DFT results

YPtCuGa₂ (space group P4/nmm, tetragonal) was studied in r2SCAN, where its electrons per atom (filled shells, Ga 4s) equals 1.2, its band centre from the Fermi level (filled shells, Ga 4s) equals -6.88 eV, its electrons per atom (filled shells, Ga 4p) equals 2.4 and its band centre from the Fermi level (filled shells, Ga 4p) equals -3.18 eV.
Ba16Pt3Ag5 (space group Cm) was studied in r2SCAN, where its electrons per atom (filled shells, Ba 5p) equals 6.0, its band centre from the Fermi level (filled shells, Ba 5p) equals -14.56 eV, its electrons per atom (filled shells, Pt 5d) equals 9.5, its band centre from the Fermi level (filled shells, Pt 5d) equals -3.10 eV, its electrons per atom (filled shells, Ag 4d) equals 9.9 and its band centre from the Fermi level (filled shells, Ag 4d) equals -5.22 eV.
KNa₂At₃ (space group I4/mmm, tetragonal) was studied in r2SCAN+rVV10, where its electrons per atom (filled shells, K 3p) equals 6.0, its band centre from the valence band top (filled shells, K 3p) equals -12.59 eV, its electrons per atom (filled shells, At 6p) equals 5.7 and its band centre from the valence band top (filled shells, At 6p) equals -0.88 eV.
Within r2SCAN, NbRh₄Ga₃ (space group Pmma, orthorhombic) is found to have an electrons per atom (filled shells, Ga 4p) of 2.1 and a band centre from the Fermi level (filled shells, Ga 4p) of -4.36 eV.
CoPd (space group Pmma, orthorhombic) was studied in r2SCAN, where its electrons per atom (filled shells, Co 3d) equals 7.6, its band centre from the Fermi level (filled shells, Co 3d) equals -2.90 eV, its electrons per atom (filled shells, Pd 4d) equals 9.3 and its band centre from the Fermi level (filled shells, Pd 4d) equals -3.50 eV.
Within r2SCAN, Np₂C₃ (neptunium sesquicarbide) (space group I4̄3d, cubic) is found to have an electrons per atom (filled shells, Np 6d) of 2.2, a band centre from the Fermi level (filled shells, Np 6d) of -3.59 eV, an electrons per atom (filled shells, Np 5f) of 4.0, a band centre from the Fermi level (filled shells, Np 5f) of -0.94 eV, an electrons per atom (filled shells, C 2p) of 2.9 and a band centre from the Fermi level (filled shells, C 2p) of -4.28 eV.
Ba₆CmO₈ (space group Fm3̄m, cubic) was studied in r2SCAN, where its electrons per atom (filled shells, O 2p) equals 5.2 and its band centre from the valence band top (filled shells, O 2p) equals -1.90 eV.
Tl₂MoF₅ (space group C2/c, monoclinic) was studied in r2SCAN+U, where its electrons per atom (filled shells, F 2p) equals 5.6 and its band centre from the valence band top (filled shells, F 2p) equals -4.33 eV.